MoN (10-10)/CaMg₂Bi₂ (0001) interface
functional: r²SCAN+rVV10
minimum atom–atom distance between film and substrate: 2.03 angstrom

PdTe₂ (0001)/NiBr₂ (0001) interface
functional: r²SCAN+rVV10
minimum atom–atom distance between film and substrate: 3.63 angstrom
interfacial dipole: -0.13 eV

V₂GaC (0001)/CuGaO₂ (11-20) interface
functional: r²SCAN+rVV10
minimum atom–atom distance between film and substrate: 1.97 angstrom
interfacial dipole: 0.89 eV

LaRu₂ (100)/orthorhombic perovskite BaTiO₃ (100) interface
functional: r²SCAN+rVV10
minimum atom–atom distance between film and substrate: 2.30 angstrom
interfacial dipole: -0.44 eV